r2SCAN meta-GGA predicts that MnAu6Al (I4/mmm) has a ⟨q_Bader⟩(Mn) of 1.06 e, a ⟨q_Bader⟩(Au) of -0.50 e and a ⟨q_Bader⟩(Al) of 1.94 e. r2SCAN+rVV10 predicts that KNa2AlP2 (Ibam) has a ⟨q_Bader⟩(K) of 0.75 e, a ⟨q_Bader⟩(Na) of 0.82 e, a ⟨q_Bader⟩(Al) of 2.10 e and a ⟨q_Bader⟩(P) of -2.24 e. r2SCAN meta-GGA gives YbFe4Sb12 (Im-3) a ⟨q_Bader⟩(Yb) of 1.41 e, a ⟨q_Bader⟩(Fe) of 0.00 e and a ⟨q_Bader⟩(Sb) of -0.12 e. r2SCAN+rVV10 predicts that monoclinic yttrium indium bromide YInBr4 (C2/m) has a ⟨q_Bader⟩(Y) of 2.08 e, a ⟨q_Bader⟩(In) of 0.75 e and a ⟨q_Bader⟩(Br) of -0.71 e.